Computed values

crystal, symmetry, theory, result
Bi₂CoLa₅, Pbam, r2SCAN+rVV10, volume of the conventional unit cell 505.1 Å³; number of atoms in the cell 16
NbSe₅Ta, Cmcm, r2SCAN, volume of the conventional unit cell (28 atoms) 1104 Å³
lonsdaleite (C), P6₃/mmc, PBEsol, volume of the conventional unit cell (4 atoms) 22.48 Å³; volume per atom 5.620 Å³
HfTiInAl, P4mm, TM, volume of the conventional unit cell 73.68 Å³; number of formula units Z 1
GeMo₆Sn, P4/mmm, rMS-RPBEl, volume of the conventional unit cell 127.4 Å³; number of formula units Z 1
CoMn₅, P-62m, MEAM (force field), volume of the conventional unit cell 72.41 Å³; number of atoms in the cell 6
AsLiMn, P4/nmm, r2SCAN+rVV10, volume of the conventional unit cell (Z = 2) 107.5 Å³
defect chalcopyrite In₂Se₄Zn, -, optB86b-vdW, volume of the conventional unit cell 379.1 Å³; number of formula units Z 2
B₆CdEu₂O₁₂, R-3, PBE+U, volume of the conventional unit cell (hexagonal axes) 755.4 Å³; number of formula units Z 3
BiOY, Cmcm, r2SCAN+rVV10, volume of the conventional unit cell (12 atoms) 273.6 Å³
TaTcTe4, Pmma, r2SCAN+rVV10, volume of the conventional unit cell 314.8 Å³; number of atoms in the cell 12
BaInNaS₃, Cmcm, r2SCAN+rVV10, volume of the conventional unit cell (Z = 4) 564.7 Å³
Cs₂GaI₆Li, P4/mmm, PBE, volume of the conventional unit cell 419.9 Å³; number of atoms in the cell 10; volume per atom 41.99 Å³
BaZrS3, P63/mmc, PET-OMat-S (machine-learned potential), volume of the conventional unit cell (Z = 2) 259.9 Å³
NbSn, P2₁3, r2SCAN, volume of the conventional unit cell 161.5 Å³; number of atoms in the cell 8; volume per atom 20.19 Å³
AlInIr₂Zr₂, P-6m2, PBEsol, volume of the conventional unit cell 103.2 Å³; number of atoms in the cell 6
FeTa₅, Cmmm, r2SCAN, volume of the conventional unit cell 202.8 Å³; number of atoms in the cell 12
GeO₄Si, Cc, PBE, volume of the conventional unit cell 386.9 Å³; number of formula units Z 4
Al₂Ir₃Ta, P4/mmm, PBEsol, volume of the conventional unit cell (Z = 1) 84.75 Å³; volume per atom 14.12 Å³
Au₂Cu₂InSn, I4mm, LDA, volume of the conventional unit cell 206.2 Å³; number of formula units Z 2; volume per atom 17.18 Å³
Cl₂CoF₂Fe, Cmmm, PBEsol, volume of the conventional unit cell (Z = 2) 177.3 Å³; volume per atom 14.78 Å³
1T-Te₂Ti, P-3m1, optB88-vdW, volume of the conventional unit cell (3 atoms) 84.60 Å³
Ga₂In₂Se₃Te₃, P2/m, r2SCAN+D3(BJ), volume of the conventional unit cell 268.9 Å³; number of formula units Z 1
AlB2-type B₂Y, P6/mmm, HSE06, volume of the conventional unit cell 36.05 Å³; number of formula units Z 1